{"formula": "Cl6KLiV", "sg": "C2, monoclinic", "xc": "r2SCAN+U+rVV10", "volume of the conventional unit cell [Å³]": 461.5, "number of formula units Z": 2}
{"formula": "Ag2S4SiZn", "sg": "C2, monoclinic", "xc": "PET-MAD-S 1.6+D3(BJ) (machine-learned potential)", "unit cell volume (16 atoms) [Å³]": 326.3, "volume per atom [Å³]": 20.40}
{"formula": "zinc-blende cadmium sulfide", "sg": "F-43m, cubic", "xc": "MACE-MPA-0 (machine-learned potential)", "volume of the unit cell [Å³]": 210.4, "number of atoms in the cell": 8}
{"formula": "MgPtSn", "sg": "P-62m, hexagonal", "xc": "r2SCAN", "volume of the conventional unit cell (Z = 3) [Å³]": 172.3, "volume per atom [Å³]": 19.14}
{"formula": "MgB2S4", "sg": "I-4", "xc": "r2SCAN", "conventional cell volume (Z = 2) [Å³]": 230.4}
{"formula": "CdErHg2", "sg": "Fm-3m, cubic", "xc": "LDA", "volume of the unit cell (16 atoms) [Å³]": 332.2}
{"formula": "orthorhombic perovskite strontium plutonate", "xc": "r2SCAN", "cell volume [Å³]": 313.4, "number of atoms in the cell": 20, "volume per atom [Å³]": 15.67}
{"formula": "CaPdSi", "sg": "P2_1/c, monoclinic", "xc": "r2SCAN", "unit cell volume [Å³]": 235.2, "number of formula units Z": 4}
{"formula": "Sr6SiGeO2", "sg": "Imm2", "xc": "MACE-MPA-0 (machine-learned potential)", "unit cell volume [Å³]": 513.2, "number of atoms in the cell": 20}
{"formula": "CdN2Si", "sg": "R3m, rhombohedral", "xc": "PBE+D4", "unit cell volume (hexagonal axes) [Å³]": 147.3, "number of formula units Z": 3}
{"formula": "CsCl-type MgSc", "xc": "r2SCAN", "conventional cell volume [Å³]": 46.58, "number of atoms in the cell": 2, "volume per atom [Å³]": 23.29}
{"formula": "Y2Sc2ZrP3", "sg": "Imm2", "xc": "r2SCAN+rVV10", "unit cell volume [Å³]": 654.4, "number of atoms in the cell": 32}